DFT results

[r2SCAN+U+rVV10 shifted to the HSE06 gap] NaYCoCl6 in P-31c: ordinary refractive index at 589 nm = 1.79, c-axis refractive index at 589 nm = 1.76
[r2SCAN meta-GGA] In3ZnBa in I-4m2: unscreened free-carrier plasma energy ħω_p = 4.63 eV, minimum unscreened ħω_p over polarizations = 3.82 eV, lowest plasmon excitation energy = 10.57 eV, plasmonic quality factor −ε_1/ε_2 at 633 nm = 0.06, solar absorptance of an opaque sample = 40 %, daylight transmission at 10 nm thickness = 19 %
[HSE06+SOC] SbAsS3 in Pnma: intrinsic Seebeck coefficient at 900 K with DOS scattering = -896 μV/K
[r2SCAN+rVV10] UNiRbTe3 in P21/m: V_zz(Rb) = -2.14 ×10²¹ V/m², EFG asymmetry (Rb) = 0.32, magnitude of e²qQ/h at the Rb site = 6.91 MHz, max. NQR freq. (Rb) = 3.51 MHz, V_zz(Ni) = -6.64 ×10²¹ V/m², EFG asymmetry (Ni) = 0.82
[r2SCAN meta-GGA] In2ZnPdRh2Zr3 in Amm2: ⟨q_Bader⟩(Zr) = 1.59 e, ⟨q_Bader⟩(Rh) = -1.64 e, ⟨q_Bader⟩(Pd) = -1.12 e, ⟨q_Bader⟩(Zn) = -0.18 e, ⟨q_Bader⟩(In) = -0.10 e
[r2SCAN+U] SnCrF5 in Immm: enthalpy of formation = -2.70 eV per atom
[HSE06 hybrid DFT] EuHfP2O8 in C2/m: calculated E_g = 3.02 eV
[r2SCAN meta-GGA] PdCaF6 in R-3: root-mean-square displacement of Ca along one axis at 298 K = 0.129 angstrom, root-mean-square displacement of Pd along one axis at 298 K = 0.110 angstrom, root-mean-square displacement of F along one axis at 298 K = 0.156 angstrom
[r2SCAN meta-GGA] β′-MoO3: conduction-band Fröhlich electron–phonon coupling constant = 2.34, average energy of the polar longitudinal-optic modes = 66 meV
[r2SCAN+rVV10] SrBi2 in P21/m: DOS at the Fermi level (SOC included) = 0.32 per eV per atom
[r2SCAN meta-GGA] YAgC2O6 in C2/c: ⟨q_Bader⟩(Ag) = 0.72 e, ⟨q_Bader⟩(Y) = 2.36 e, ⟨q_Bader⟩(C) = 2.38 e, ⟨q_Bader⟩(O) = -1.31 e
[r2SCAN+rVV10] orthorhombic W2C (101) grown on fcc Pt (110): ideal work of separation = 5.47 J m⁻², shortest interfacial contact distance = 2.15 angstrom, contact potential difference Φ(W2C) − Φ(Pt) = -1.19 eV
[HSE06+SOC] HgCu2SiTe2Se2 in C2: intrinsic Seebeck coefficient along the direction of highest electrical conductivity at 600 K = -136 μV/K, intrinsic Seebeck coefficient along the direction of highest electrical conductivity at 900 K = -196 μV/K, intrinsic S at T = 600 K along the principal axis with the second-largest σ = -426 μV/K, intrinsic S at T = 900 K along the principal axis with the second-largest σ = -311 μV/K, intrinsic Seebeck coefficient along the least conductive principal axis at 600 K = -541 μV/K, intrinsic Seebeck coefficient along the least conductive principal axis at 900 K = -289 μV/K
[r2SCAN meta-GGA] Fe2RuSi in Pmmm: enthalpy of formation = -0.28 eV per atom
[GGA-PBEsol] Mn in R-3m, (0001) in-plane biaxial strain of -1% (remark: without LO-TO splitting): highest optical phonon frequency at Γ = 293 1/cm
[r2SCAN+rVV10] V3Te4Se2 in C2/m: volumetric mass density = 6.20 g/cc